Computed values

When B8 MgTe (+1.5% (0001) biaxial strain, out-of-plane dimension fixed) is calculated with GW (G0W0@r2SCAN), the computed band gap Eg is 1.8 eV. In experiments on unstrained MgTe (phase not stated), the band gap is 3.5 eV (approximate).
We ran r2SCAN+rVV10 on amorphous ZrO₂-GeO₂-TeO₂ (32 mol% ZrO₂ and 5 mol% GeO₂, balance TeO₂) (remark: a learned potential made the glass) and found that its ρ is 5.22 g/cc.
We ran DFT-r2SCAN on HfPt₂Se₅Te in P3m1, trigonal (+1.5% (0001) biaxial strain, out-of-plane dimension fixed) (remark: doubtful: the gap is so narrow that the bands may be crossed or inverted) and found that its computed band gap Eg is 0.0 eV.
We ran DFT-r2SCAN on La₃Ni₂Ru₂P₄ in P-3m1, trigonal and found that its average volume per atom is 19 A^3/atom.
We ran r2SCAN+rVV10 on a MgS(100)/YCrO₃(001) junction and found that its interfacial work of separation is 1.13 J m-2, its smallest cross-interface atomic separation is 2.04 Å and its interface dipole barrier is 0.0497 eV.
When MgAgGa₁₄ in P4/mmm, tetragonal is calculated with DFT-r2SCAN, the Ag 4d projected DOS at the Fermi level (states/eV per Ag atom) is 0.063, the Ga 4s projected DOS at the Fermi level (states/eV per Ga atom) is 0.13 and the Ga 4p projected DOS at the Fermi level (states/eV per Ga atom) is 0.24.
We ran r2SCAN+rVV10 on Cs₃GaAs₂ in P2₁/c, monoclinic and found that its 5p orbital population per Cs atom (occupied states) is 5.9, its band center ε_5p − E_VBM of occupied Cs states is -9.56 eV, its 4s orbital population per Ga atom (occupied states) is 1.1, its band center ε_4s − E_VBM of occupied Ga states is -6.45 eV, its 4p orbital population per Ga atom (occupied states) is 2.0 and its 4s orbital population per As atom (occupied states) is 1.6.
We ran DFT-r2SCAN on Cd₅Al₃ in P4/mmm, tetragonal and found that its formation energy is 0.2 eV/atom.
We ran DFT-r2SCAN on AgAlS₂ in P3m1, trigonal (+1% uniaxial deformation along [11-20], cell otherwise fixed) and found that its total energy per atom referenced to zero strain is 0.714 meV atom⁻¹ and its stress along the uniaxial loading direction (positive for tension) is 1.338 GPa.
We ran DFT-r2SCAN on Ga₂SeS₂ in Imm2, orthorhombic and found that its mean vibrational wavenumber of the Ga sublattice is 178 cm-1, its mean vibrational wavenumber of the Se sublattice is 147 cm-1 and its mean vibrational wavenumber of the S sublattice is 263 cm-1.
We ran DFT-r2SCAN on EuNpO₄ in C2/c, monoclinic and found that its formation energy is -3.4 eV/atom.
We ran DFT-r2SCAN on NiRhZn₆ in Fmmm, orthorhombic and found that its nickel electric field gradient (Vzz) is -3.18 ×10²¹ V/m², its electric field gradient asymmetry η at the nickel nucleus is 0.18, its Ni quadrupolar coupling constant CQ (absolute value) is 12.4 MHz, its highest-frequency Ni NQR line is 6.25 MHz, its rhodium electric field gradient (Vzz) is -3.80 ×10²¹ V/m² and its electric field gradient asymmetry η at the rhodium nucleus is 0.59.
We ran DFT-r2SCAN on BaSrPd₂As₄ in Amm2, orthorhombic and found that its 4p orbital population per As atom (occupied states) is 3.8 and its centre of gravity of the occupied As 4p states with respect to the Fermi energy is -3.13 eV.
We ran DFT-r2SCAN on ScPdZn₄ in F-43m, cubic and found that its net magnetization is 0.057 T and its spin polarisation at the Fermi level is 21 %.
We ran HSE06+D3 on zinc-blende CdTe in F-43m and found that its net spin moment is 0.0 Bohr magnetons per atom.
When cotunnite HfO₂ is calculated with DFT-HSE06, the minimum optical phonon frequency ω_min at the Γ point (imaginary modes negative) is 81.27 cm-1.
When a native Li interstitial in trirutile-type Li₂GeF₆ (in the growth regime where the defect forms most readily) is calculated with r2SCAN with HSE06 band edges (remark: further charges may be stable), the formation energy with the Fermi level at midgap is -0.20 eV.
When Ca3Ga2Si3O12 in Ia-3d is calculated with DFT-r2SCAN, the net spin moment is 0.0 Bohr magnetons per atom.
When NbNi4Zn3 in R-3m is calculated with DFT-r2SCAN, the 4d orbital population per Nb atom (occupied states) is 4.6, the centre of gravity of the occupied Nb 4d states with respect to the Fermi energy is -3.18 eV, the 3d orbital population per Ni atom (occupied states) is 9.0, the centre of gravity of the occupied Ni 3d states with respect to the Fermi energy is -2.08 eV, the 3d orbital population per Zn atom (occupied states) is 10 and the centre of gravity of the occupied Zn 3d states with respect to the Fermi energy is -7.41 eV.
We ran DFT-r2SCAN on Ag₂HgOCl₂ in Cmc2₁, orthorhombic and found that its E_above_hull is 34 meV atom⁻¹, its cohesive energy per atom is 2.47 eV/atom, its mass density is 6.23 g/cc and its SOC-corrected formation energy is -0.527 eV/atom.
When HfRh₆Ge₃P in P-6m2, hexagonal is calculated with DFT-r2SCAN, the reflectance at a wavelength of 450 nm is 50 %, the reflectance at a wavelength of 550 nm is 52 %, the reflectance at a wavelength of 633 nm is 52 % and the reflectance at a wavelength of 650 nm is 52 %.
We ran DFT-r2SCAN on AgZnGaF₆ in P-31c, trigonal (at a temperature of 300 K) and found that its cubic-to-harmonic force ratio in percent at classical thermal displacements is 21, its four-phonon scattering as a percentage of all scattering of heat-carrying phonons is 17 and its off-diagonal contribution to lattice thermal conductivity in percent is 23.
When TlBiF₆ in P-31c, trigonal is calculated with DFT-r2SCAN, the splitting of the top two valence bands is 0.25 eV.
We ran r2SCAN+U on Y3MnO6 in Cmc21 (at 600 K) and found that its a-axis lattice thermal conductivity of a single 100 nm grain is 1.7 W/(m K), its κL along b in a single 100 nm grain is 1.6 W/(m K) and its grain-interior phonon thermal conductivity parallel to c at 100 nm grain size is 2.2 W/(m K).
When a Be dopant on a B site in calcite-type InBO₃ is calculated with r2SCAN with HSE06 band edges (remark: further charges may be stable), the photoluminescence linewidth at 300 K for recombination of a conduction-band electron with the defect in charge state 0 is 0.70 eV.
When LiSnAs in R-3m, rhombohedral is calculated with r2SCAN+rVV10, the a-axis lattice constant is 4.201 Å, the c-axis lattice parameter is 25.84 Å, the mass density is 5.061 g/cc and the average nearest-neighbour interatomic distance is 2.673 Å.
We ran r2SCAN with HSE06's shift on amorphous Ga40Sn36Zn24 oxide (remark: a learned potential made the glass) and found that its refractive index at 633 nm is 1.996.
We ran DFT-r2SCAN on MnP-type IrSi and found that its average Bader charge of Ir is -1.30 e and its average Bader charge of Si is 1.30 e.
We ran r2SCAN + spin-orbit coupling on electron transport in SrGeOSe₂ in P2₁2₁2₁, orthorhombic and found that its max. power factor/τ (Seebeck magnitude ≥ 100 μV/K, T = 300 K) is 2.3 ×10¹⁰ W/(m K² s) and its max. power factor/τ (Seebeck magnitude ≥ 100 μV/K, T = 600 K) is 5.9 ×10¹⁰ W/(m K² s).
We ran r2SCAN + spin-orbit coupling on electrons in Sr3Sc4O9 in R3 and found that its thermopower at 900 K for a doping level of 1e+18 cm⁻³ is -774 μV K⁻¹, its thermopower at 900 K for a doping level of 1e+19 cm⁻³ is -576 μV K⁻¹, its thermopower at 900 K for a doping level of 1e+20 cm⁻³ is -377 μV K⁻¹ and its thermopower at 900 K for a doping level of 1e+21 cm⁻³ is -176 μV K⁻¹.
When CsCaTmCl₆ in P312, trigonal is calculated with r2SCAN+rVV10 (remark: 4f levels left out), the E_above_hull is 30 meV atom⁻¹ and the mass density is 2.94 g/cc.
We ran r2SCAN + spin-orbit coupling on YMo₂Fe₁₀ in Immm, orthorhombic and found that its Y orbital magnetic moment (spin quantization axis along c) is -0.002 μB.